NiBi3 [P21/m] / r2SCAN+rVV10 / unscreened plasma energy of free electrons 5.21 eV / least unscreened plasma energy over polarisations 3.59 eV / lowest plasmon 15.04 eV / plasmonic quality −ε1/ε2 at 633 nm 0.24 / sunlight absorbed by an opaque piece 34 % / daylight through a 10 nm film 18 %
Ba5Ir2O10 [C2221], (110) surface, ending in half a plane of Ba4O2 over O, from the bulk band edges / r²SCAN / surface electron affinity 2.59 eV
C10H6Cl2N2S2 [P-1], at a pressure of 4 GPa / TASK / theoretical band gap 2.74 eV
Mg3Cu4P4 [Immm] / r²SCAN / volume 14.6 Å³/atom
TlCa2MnCl8 [P2/m] / r2SCAN+U+rVV10 shifted to the HSE06 gap / theoretical onset above band gap 0.28 eV / onset of direct absorption at 10 per μm 1.01 eV / direct absorption at 589 nm 2.2 per μm / efficiency of an ideal solar cell 0.5 μm thick by direct absorption 9.1 %
ZnInGaSe3Te [P1], ordered, space group P1, 100% unlike pairs / HSE06 / lattice constant a 5.894 Å / lattice constant b 5.887 Å / lattice constant c 6.906 Å / density 5.213 g/cm³ / mean distance to the nearest neighbour 2.489 Å
Ti5NbIn6 [Immm] / r²SCAN / plasma frequency 2.62 eV / rms Fermi velocity 3.13 ×10⁵ m/s / resistivity times mean free path 24.7 ×10⁻¹⁶ Ω m² / lowest plasma frequency 1.61 eV / highest plasma frequency 3.32 eV / resistivity times mean free path along best axis 15.7 ×10⁻¹⁶ Ω m²
VCuAl [P4/nmm] / HSE06 / theoretical band gap 0.00 eV
Li3Ni2SbO6 [C2/m] / GW (G0W0 from r2SCAN) / theoretical band gap 4.60 eV
Sc2MnNi3 [P63/mmc] / r²SCAN / shear modulus 64.3 GPa / Young's modulus 166 GPa / Poisson ratio 0.29 / density 6.26 g/cm³ / hydrostatic bulk modulus 129 GPa / universal anisotropy index 0.44
Zr6C2N [C2/m] / r²SCAN / volume 16.9 Å³/atom
Y5Au4Al [P4/mmm] / r²SCAN / mean Bader basin volume (Y) 16.0 Å³ / mean Bader basin volume (Au) 30.6 Å³ / mean Bader basin volume (Al) 29.2 Å³
CaLaMgZn [P4mm] / r²SCAN / site moments (La) 0.12 μB
KPN2 [Fd-3m] / PBEsol / volume 12.9 Å³/atom
Sr6(BP4O16)(PO4) [I-4c2] / r²SCAN / electron density of states mass 0.57 m_e / effective density of conduction states at 300 K 1.1e+19 per cm³ / distance to the next conduction band 1.09 eV / hole mass 34 m_e / hole density of states mass 15 m_e / effective density of valence states at 300 K 1.4e+21 per cm³
Zr5In4 [P63/mcm] / r²SCAN / states at the Fermi level 0.78 per eV per atom
C8H4O8Pb2 [P-1] / r2SCAN+rVV10 / electron density of states mass 2.4 m_e / effective density of conduction states at 300 K 9.5e+19 per cm³ / distance to the next conduction band 0.24 eV / hole mass 3.4 m_e / hole density of states mass 5.4 m_e / effective density of valence states at 300 K 3.2e+20 per cm³
CaSn3S4 [Cmmm] / r²SCAN / lattice constant a 8.220 Å / lattice constant b 11.61 Å / lattice constant c 4.096 Å
CmCl5 [P-1] / r2SCAN+rVV10 / sizes of spin moments (with spin-orbit coupling, Cm) 6.49 μB
K2NaSbSeS3 [Pnma] / r²SCAN / electronic permittivity 4.00
Mg3SiS2F6 [P-3m1] / HSE06+BSE / refractive index at 589 nm with excitons 1.947
Na3GdBr3Cl3 [R3] / r2SCAN+rVV10 / other spins edge below the valence band top 0.05 eV / other spins edge above the conduction band bottom 1.19 eV
La5Sn2O12 [C2/m] / r²SCAN / magnetisation 0.039 T / spin polarisation at Fermi level -97 %
Te3Se3 [R3], Sb_{Te} defect / the study of a defect (r2SCAN+rVV10, against HSE06's band edges) / defect's formation energy in mid-gap, under the growth that favours it 0.40 eV